Simulation summary

DFT (r2SCAN) predicts that Ta4FeRh (space group P4/mcc) has a hull distance of 108 meV per atom, an energy of cohesion of 7.15 eV/atom, a density of states at the Fermi level of 0.67 per eV per atom, a γ_band of 9.48 mJ/(mol K²), a density ρ of 14.98 g/cm^3 and a SOC-corrected formation energy of -0.176 eV/atom.